Calculated properties

Q: What does r²SCAN give for Na2LiB3O6 (space group C2/c)?
A: The total magnetic moment is 0.00 μB per formula unit.

Task: estimate the r²SCAN result for monocalcium silicate (CaSiO3) (space group I4/mcm).
Answer: net moment 0.00 μB/formula unit

Task: estimate the r2SCAN+rVV10 result for PbSnCl4 (space group P21/m).
Answer: M_tot 0.00 μB per formula unit

Task: estimate the MGGAC result for MnFe (space group Pm-3m) (remark: other calculations of this phase find no net moment).
Answer: M_tot 3.05 μB per formula unit

Q: What does r²SCAN give for Ti3Ta4W2 (space group P-1)?
A: The total magnetic moment is 1.72 μB/formula unit.

Task: estimate the r2SCAN+rVV10 result for 1T-platinum disulphide.
Answer: total spin moment 0.00 μB/formula unit

Task: estimate the GGA-PBE result for CoIn2 (space group I4/mmm) (remark: another spin order may be lower).
Answer: magnetic moment 0.74 μB per formula unit

Task: estimate the r²SCAN result for NbPd (space group Pnma).
Answer: total spin moment 1.17 μB/formula unit

Q: What does r²SCAN give for thorium oxide selenide (ThOSe) (space group P4/nmm)?
A: The total magnetic moment per formula unit is 0.00 μB.

Task: estimate the r2SCAN+U result for NaFe2F6 (space group Cmmm) (remark: the magnetic order is undecided).
Answer: magnetic moment 1.00 μB per formula unit

Q: What does DFT-LDA give for TiNbCo2Pt2Al2 (space group C222)?
A: The net magnetic moment is 0.37 μB/formula unit.

Q: What does GGA-PBEsol give for MnVO4 (space group Cmmm)?
A: The magnetic moment per formula unit is 2.95 μB.

Q: What does r²SCAN give for BaAu (space group Pnma)?
A: The net moment per formula unit is 0.00 μB.

Task: estimate the r2SCAN+rVV10 result for Ir5Se8 (space group C2/m).
Answer: total magnetic moment per formula unit 0.00 μB

Q: What does r2SCAN+rVV10 give for Ba2CePaS6 (space group P21/c)?
A: The magnetic moment is 1.0 μB/formula unit.

Task: estimate the r²SCAN result for Pb2RuO6 (space group P42/mnm).
Answer: net moment 0.00 μB/formula unit

Q: What does r²SCAN give for V3WNi3Si5 (space group R3m) (remark: another spin order may be lower)?
A: The total magnetic moment per formula unit is 2.32 μB.

Task: estimate the HSE result for CrIrZn4 (space group C2/m) (remark: not the ground state).
Answer: total spin moment 0.00 μB/formula unit

Q: What does GGA-PBE give for MnFe2Au (space group Pmm2) (remark: not the ground state)?
A: The magnetic moment is 8.81 μB/formula unit.

Q: What does r²SCAN give for Ba35HgO36 (space group P3m1)?
A: The magnetic moment is 0.00 μB per formula unit.

Q: What does r²SCAN give for LuSc22MoSe24S24 (space group P1)?
A: The net moment per formula unit is 0.00 μB.

Task: estimate the HSE result for NaLi2F3 (space group Cmc21).
Answer: total magnetic moment per formula unit 0.00 μB

Q: What does HSE give for barium iron tantalate (Ba2FeTaO6) (space group Fm-3m) (remark: not the ground state)?
A: The magnetic moment is 5.0 μB per formula unit.

Q: What does r2SCAN+rVV10 give for CaSb2S4 (space group Pnma)?
A: The total magnetic moment is 0.00 μB per formula unit.